DFT results

At the r2SCAN+rVV10 level, C$_{12}$H$_8$CdN$_4$O$_2$ (space group P2$_1$/c) shows an electric field gradient V$_{zz}$ at Cd of -12.4 ×10²¹ V/m², an EFG asymmetry parameter η at the Cd site of 0.39, an electric field gradient V$_{zz}$ at O of -11.5 ×10²¹ V/m², an EFG asymmetry parameter η at the O site of 0.86, an O quadrupolar coupling constant C$_Q$ (absolute value) of 7.14 MHz and a highest nuclear quadrupole resonance frequency of oxygen of 1.93 MHz.
According to r2SCAN+U, In1 Ni2 O4 (space group Fd$\bar{3}$m) has an electric field gradient V$_{zz}$ at Ni of -0.08 ×10²¹ V/m², an EFG asymmetry parameter η at the Ni site of 0.00, a Ni quadrupolar coupling constant C$_Q$ (absolute value) of 0.311 MHz, a highest nuclear quadrupole resonance frequency of nickel of 0.156 MHz, an electric field gradient V$_{zz}$ at In of 0.00 ×10²¹ V/m² and an electric field gradient V$_{zz}$ at O of 1.70 ×10²¹ V/m².
At the r2SCAN+U level, Ga1 O4 V1 Zn1 (space group C2/m) shows an electric field gradient V$_{zz}$ at Zn of 1.27 ×10²¹ V/m², an EFG asymmetry parameter η at the Zn site of 0.48, a Zn quadrupolar coupling constant C$_Q$ (absolute value) of 3.76 MHz, a highest nuclear quadrupole resonance frequency of zinc of 1.08 MHz, an electric field gradient V$_{zz}$ at V of -8.41 ×10²¹ V/m² and an EFG asymmetry parameter η at the V site of 0.37.
At the r2SCAN level, glaserite-type K$_3$NaMo$_2$O$_8$ (space group P$\bar{3}$m1) shows an electric field gradient V$_{zz}$ at Na of -0.79 ×10²¹ V/m², an EFG asymmetry parameter η at the Na site of 0.00, a Na quadrupolar coupling constant C$_Q$ (absolute value) of 1.99 MHz, a highest nuclear quadrupole resonance frequency of sodium of 0.996 MHz, an electric field gradient V$_{zz}$ at Mo of -5.28 ×10²¹ V/m² and an EFG asymmetry parameter η at the Mo site of 0.00.
At the r2SCAN level, Ga3 Ni4 Sn1 Y2 (space group P$\bar{4}$m2) shows an electric field gradient V$_{zz}$ at Y of 3.17 ×10²¹ V/m², an EFG asymmetry parameter η at the Y site of 0.23, an electric field gradient V$_{zz}$ at Sn of -9.81 ×10²¹ V/m² and an EFG asymmetry parameter η at the Sn site of 0.00.
According to r2SCAN, EuSnSi3O9 (space group P-6c2) has an electric field gradient V$_{zz}$ at Si of 2.45 ×10²¹ V/m² and an EFG asymmetry parameter η at the Si site of 0.62.
At the r2SCAN level, Cr1 Si1 Zr1 (space group P4/nmm) shows an electric field gradient V$_{zz}$ at Zr of -1.42 ×10²¹ V/m², an EFG asymmetry parameter η at the Zr site of 0.00, a Zr quadrupolar coupling constant C$_Q$ (absolute value) of 6.02 MHz, a highest nuclear quadrupole resonance frequency of zirconium of 1.81 MHz, an electric field gradient V$_{zz}$ at Cr of 0.47 ×10²¹ V/m² and an EFG asymmetry parameter η at the Cr site of 0.00.
According to r2SCAN+rVV10, 1T-TiSeS (space group P3m1) has an electric field gradient V$_{zz}$ at Ti of -1.81 ×10²¹ V/m², an EFG asymmetry parameter η at the Ti site of 0.00, a Ti quadrupolar coupling constant C$_Q$ (absolute value) of 10.8 MHz, a highest nuclear quadrupole resonance frequency of titanium of 2.31 MHz, an electric field gradient V$_{zz}$ at Se of -6.30 ×10²¹ V/m² and an EFG asymmetry parameter η at the Se site of 0.00.